{"compound": "Mg2Ge3O8", "space_group": "C2/m", "method": "r2SCAN meta-GGA", "ρ_calc [g/cm3]": 4.87, "ΔE vs. competing phases [meV atom⁻¹]": 32, "cohesive energy per atom [eV atom⁻¹]": 5.07}
{"compound": "rhombohedral Tm2CS", "space_group": "R-3m, #166", "method": "r²SCAN+rVV10", "ρ_calc [g/cm3]": 8.98, "ΔE vs. competing phases [meV atom⁻¹]": -89}
{"compound": "cubic Y3TiPd12", "space_group": "Im-3m, #229", "method": "r2SCAN meta-GGA", "ρ_calc [g/cm3]": 9.98, "ΔE vs. competing phases [meV atom⁻¹]": 9, "cohesive energy per atom [eV atom⁻¹]": 4.96, "Fermi-level density of states [per eV per atom]": 0.34}
{"compound": "hexagonal YMgTl", "space_group": "P-62m, #189", "method": "r2SCAN meta-GGA", "ρ_calc [g/cm3]": 6.96, "ΔE vs. competing phases [meV atom⁻¹]": -128, "cohesive energy per atom [eV atom⁻¹]": 3.10, "Fermi-level density of states [per eV per atom]": 0.10}